DFT results

With r²SCAN, we obtain for the (0001) surface of Hf2GaC [P63/mmc] (ending in Hf over C and, on the other side, ending in Ga over Hf) a surface energy γ̄ (mean of top and bottom surfaces) of 2.20 J/m² and an average of the principal surface stresses (mean of both faces, tension positive) of 2.9 N/m.
With r²SCAN, we obtain for PdInSn2 [P21/m] a spectral extent of optical hyperbolicity of 0.00 eV and an average interband contribution to Im(ε) in the 800–2500 nm range of 59.
With r²SCAN+rVV10, we obtain for ScTe5 [Cm] an optical reflectivity R at 450 nm of 47 %, an optical reflectivity R at 550 nm of 47 %, an optical reflectivity R at 633 nm of 48 % and an optical reflectivity R at 650 nm of 48 %.
Calculations on the Zr-V-Mo compound Zr₂VMo₃ [R-3m] with r²SCAN (remark: metallic, and in good metals electrons carry most of the heat) yield a B/G ratio of 3.21, a compressional wave velocity of 5.69 km/s, a transverse speed of sound of 2.67 km/s, a mean acoustic wave velocity of 3.01 km/s, a θD of 343 K and a κL,min of 0.90 W/(m K).
Calculations on non-crystalline (In₂O₃)₀.₄₄₅(Ga₂O₃)₀.₂₃₅(SnO₂)₀.₂₀₂(HfO₂)₀.₁₁₈ with r²SCAN+rVV10 (remark: a learned potential made the glass) yield a k_min(300 K) in the Cahill-Pohl model of 0.93 W/(m K), a Cahill–Pohl κ_min in the high-temperature limit of 1.0 W/(m K), a longitudinal sound velocity of 5.01 km/s and a shear wave velocity of 2.59 km/s.
With r²SCAN, we obtain for Au1 P2 Sc6 Se3 [C2/m] an interband contribution to ε2 at 0.5 eV of 54, an interband contribution to ε2 at 0.75 eV of 31, an interband contribution to ε2 at 1 eV of 24, an interband contribution to ε2 at 1.25 eV of 14, an interband contribution to ε2 at 1.5 eV of 8.7 and an interband contribution to ε2 at 2 eV of 6.5.
Calculations on the strontium gallium germanide Sr₃Ga₄Ge₄ [C2/m] with r²SCAN yield a mean net atomic charge of Sr from Bader analysis of 1.36 e, a mean net atomic charge of Ga from Bader analysis of -0.20 e and a mean net atomic charge of Ge from Bader analysis of -0.83 e.
Calculations on non-crystalline Al₀.₅₆Si₀.₄₄O₀.₆₈₈N₀.₆₈₈ with r²SCAN+rVV10 (remark: a learned potential made the glass) yield a vibrational specific heat (harmonic, T = 100 K) of 0.199 J g⁻¹ K⁻¹, a vibrational specific heat (harmonic, T = 150 K) of 0.363 J g⁻¹ K⁻¹, a vibrational specific heat (harmonic, T = 200 K) of 0.511 J g⁻¹ K⁻¹, a vibrational specific heat (harmonic, T = 250 K) of 0.637 J g⁻¹ K⁻¹, a vibrational specific heat (harmonic, T = 300 K) of 0.741 J g⁻¹ K⁻¹ and a vibrational specific heat (harmonic, T = 400 K) of 0.891 J g⁻¹ K⁻¹.
With GGA-PBEsol, we obtain for Cd3 Hg3 S2 Se4 [P3m1] an elastic stiffness c44 of 12.65 GPa, a ν_VRH of 0.375, a vL (polycrystal) of 3.318 km/s, a polycrystalline transverse sound velocity of 1.485 km/s and a θD from the mean sound velocity of 165.6 K.
With r²SCAN+rVV10, we obtain for the (10-10) surface of In2Se3 [P-3m1] (ending in Se (out of InSe) over In (out of InSe) and Se, from the bulk band edges) a CBM depth below vacuum of 5.9 eV. In experiments on In2Se3 (α), the surface electron affinity is 3.6 eV (nanostructure, 57 nm thick nanosheet).
With r²SCAN, we obtain for Mg2AuGa [P21/m] a stiffness coefficient c11 of 131 GPa, a stiffness coefficient c12 of 55.7 GPa, a stiffness coefficient c13 of 50.8 GPa, a stiffness coefficient c22 of 145 GPa, a stiffness coefficient c23 of 43.7 GPa and a stiffness coefficient c33 of 73.3 GPa.
With r²SCAN, we obtain for Cl1 H2 O2 Sm1 [Pnma] a me* of 1.10 m₀.